formula	symmetry	functional	hyperbolic window width [eV]	average interband ε₂ between 800 and 2500 nm
BaPtSb	P63/mmc	r2SCAN+rVV10	0.45	12
ordered Ca₂Mg₀.₅Zn₂.₅	P4/mmm, tetragonal	r2SCAN	0.00	19
Rh₂Ni₂La₃Si₄	Immm, orthorhombic	r2SCAN	0.00	39
FePdSi	P4/nmm	r2SCAN	0.00	39